First-principles data

Compound & Symmetry & Method & Result \\
\hline
cadmium mercury zinc selenide (CdHgZn$_{4}$Se$_{6}$) & P3m1, No. 156 & PBEsol & volume of the unit cell (12 atoms) 293.2 Å³ \\
HfMnIrGe & F-43m & PBEsol & unit-cell volume 230.3 Å³; number of atoms in the cell 16; volume per atom 14.40 Å³ \\
zirconium tantalum nitride (ZrTaN) & P4/nmm, No. 129 & LDA & cell volume 82.76 Å³; number of formula units Z 2 \\
intermetallic Sm$_{5}$Co$_{2}$Al$_{4}$ & Pbam, No. 55 & PBE & unit-cell volume 495.7 Å³; number of formula units Z 2 \\
ScCu2 & I4/mmm & PET-OMAD-S (machine-learned potential) & cell volume V 87.15 Å³; number of atoms in the cell 6 \\
lithium silver sulfide (LiAgS$_{2}$) & Pnnm, No. 58 & PET-OMAD-S (machine-learned potential) & unit-cell volume 140.3 Å³; number of atoms in the cell 8 \\
WRu3O8 & Pmmm & PBEsol & conventional cell volume (Z = 1) 126.9 Å³; volume per atom 10.58 Å³ \\
B2 CsBr & - & PBEsol & unit-cell volume (Z = 1) 76.59 Å³ \\
Rb$_{3}$Ti$_{3}$O$_{20}$P$_{5}$ & Pca2$_{1}$, No. 29 & r2SCAN+rVV10 & unit cell volume 1696 Å³; number of atoms in the cell 124 \\
calcium titanium hydride (CaTiH$_{5}$) & Imma, No. 74 & r2SCAN+D3(BJ) & unit-cell volume (28 atoms) 308.1 Å³; volume per atom 11.00 Å³ \\
CaIn4Bi2 & P21/c & r2SCAN+rVV10 & volume of the conventional unit cell (14 atoms) 415.2 Å³; volume per atom 29.66 Å³ \\
indium tin selenide (In$_{2}$SnSe) & I$\bar{4}$2d, No. 122 & r2SCAN+D3(BJ) & volume of the conventional unit cell 521.7 Å³; number of atoms in the cell 16; volume per atom 32.61 Å³ \\
cesium rubidium sodium sulfide (CsRbNa$_{2}$S$_{2}$) & P4mm, No. 99 & LDA & unit cell volume 160.4 Å³; number of formula units Z 1; volume per atom 26.74 Å³ \\
Sn$_{2}$I$_{3}$Br & Pmn2$_{1}$, No. 31 & r2SCAN+rVV10 & cell volume V 444.7 Å³; number of formula units Z 2; volume per atom 37.06 Å³ \\
Ba$_{2}$PbP$_{2}$O$_{8}$ & R$\bar{3}$m, No. 166 & r²SCAN & volume of the unit cell (hexagonal axes, 39 atoms) 559.3 Å³ \\
Al$_{8}$Rh$_{2}$Eu$_{2}$SiGe$_{3}$ & I4mm, No. 107 & PBEsol & cell volume 577.3 Å³; number of atoms in the cell 32 \\
CaRh3Ga2 & P6/mmm & r²SCAN & conventional cell volume (Z = 1) 102.4 Å³ \\
barium silver germanide (Ba$_{4}$Ag$_{3}$Ge$_{20}$) & Pm$\bar{3}$n, No. 223 & r²SCAN & volume of the unit cell 1288 Å³; number of formula units Z 2; volume per atom 23.85 Å³ \\
B5P2As2Sb & R3m & GFN1-xTB (tight binding) & cell volume (hexagonal axes) 398.8 Å³; number of formula units Z 3 \\
1T-PtS$_{2}$ & - & r2SCANh & cell volume 61.89 Å³; number of atoms in the cell 3 \\
scandium indium gallium nitride (ScIn$_{2}$Ga$_{2}$N$_{5}$) & Imm2, No. 44 & vdW-DF-C09 & volume of the conventional unit cell (20 atoms) 275.8 Å³; volume per atom 13.79 Å³ \\
barium magnesium oxide (Ba$_{3}$MgO) & Pm$\bar{3}$m, No. 221 & r²SCAN & volume of the unit cell 175.3 Å³; number of atoms in the cell 5 \\
intermetallic Ru$_{2}$Cu & R32, No. 155 & r2SCAN+D3(BJ)+SOC & unit cell volume (hexagonal axes, 18 atoms) 231.2 Å³ \\
lithium cerium scandium selenide (Li$_{2}$CeScSe$_{4}$) & P2/m, No. 10 & r²SCAN & cell volume V (Z = 1) 184.6 Å³ \\